Computed values

* Ga2Al3O8 (C2/m): GGA-PBEsol volume of the conventional unit cell 254.3 Å³, number of formula units Z 2, volume per atom 9.780 Å³
* CrRh (R-3m): r²SCAN (remark: not the ground state; doubtful) volume of the conventional unit cell (hexagonal axes) 75.89 Å³, number of formula units Z 3
* Ru<sub>2</sub>GeSi (P2<sub>1</sub>, no. 4): r²SCAN volume of the conventional unit cell 109.3 Å³, number of formula units Z 2
* Rb2Cu2TiSe4 (P222): r²SCAN volume of the conventional unit cell (18 atoms) 462.4 Å³
* CaCd<sub>2</sub>As<sub>2</sub> (P-3m1, no. 164): revPBE volume of the conventional unit cell 127.4 Å³, number of formula units Z 1
* Cr<sub>3</sub>Si (Fm-3m, no. 225): r²SCAN (remark: doubtful) volume of the conventional unit cell (16 atoms) 194.3 Å³, volume per atom 12.14 Å³
* Fe<sub>2</sub>Co<sub>3</sub>Au<sub>3</sub> (Pmmm, no. 47): EAM (force field) volume of the conventional unit cell 107.2 Å³, number of formula units Z 1
* NaTlS (Pnma, no. 62): GGA-PBEsol volume of the conventional unit cell (12 atoms) 288.0 Å³
* SnSi<sub>2</sub>Ge<sub>3</sub> (Cm, no. 8): GGA-PBE volume of the conventional unit cell (Z = 2) 292.8 Å³
* CuAu-type NiPt: CHGNet 0.3.0 (machine-learned potential) volume of the conventional unit cell 26.68 Å³, number of formula units Z 1, volume per atom 13.34 Å³
* β-cristobalite SiO<sub>2</sub> (I-42d, no. 122): optB88-vdW volume of the conventional unit cell (12 atoms) 171.9 Å³
* SrBi4Fe4TiO15 (Cm): r²SCAN+U volume of the conventional unit cell (Z = 2) 677.0 Å³
* InScAlN<sub>3</sub> (Imm2, no. 44): GGA-PBE volume of the conventional unit cell 132.5 Å³, number of atoms in the cell 12
* Sc<sub>2</sub>TaNbO<sub>8</sub> (Immm, no. 71): MS-PBEl volume of the conventional unit cell 291.7 Å³, number of formula units Z 2
* HfTiGe<sub>2</sub>O<sub>8</sub> (I-4, no. 82): GGA-PBEsol volume of the conventional unit cell 235.3 Å³, number of formula units Z 2
* BaCaTi<sub>2</sub>O<sub>6</sub> (P4mm, no. 99): rigid-ion Morse (force field) (remark: doubtful: it relaxed to a cell whose proportions differ from the given one's by over 8%) volume of the conventional unit cell 121.2 Å³, number of formula units Z 1
* Cs<sub>2</sub>TaF<sub>4</sub> (Fmmm, no. 69): GGA-PBEsol (remark: doubtful: it relaxed to a cell whose proportions differ from the given one's by over 8%) volume of the conventional unit cell (Z = 4) 548.2 Å³, volume per atom 19.58 Å³
* BaCO<sub>3</sub> (Pnma, no. 62): SevenNet-l3i5 (machine-learned potential) volume of the conventional unit cell (Z = 4) 319.3 Å³
* AuAg<sub>4</sub>In (P3m1, no. 156): r²SCAN+SOC volume of the conventional unit cell 109.6 Å³, number of formula units Z 1, volume per atom 18.26 Å³
* CsUO<sub>3</sub>Cl (P2<sub>1</sub>/m, no. 11): r²SCAN volume of the conventional unit cell (Z = 2) 277.8 Å³, volume per atom 23.15 Å³
* cubic Laves phase PrPt<sub>2</sub>: GGA-PBEsol volume of the conventional unit cell (Z = 8) 461.5 Å³, volume per atom 19.23 Å³
* TaFeCoSi (F-43m, no. 216): r²SCAN+rVV10 volume of the conventional unit cell 196.6 Å³, number of atoms in the cell 16
* Zr3Fe3Ga2Si (P-62m): GGA-PBE volume of the conventional unit cell 140.5 Å³, number of atoms in the cell 9
* Pt<sub>2</sub>InSn (P-6m2, no. 187): r²SCAN volume of the conventional unit cell (Z = 1) 81.12 Å³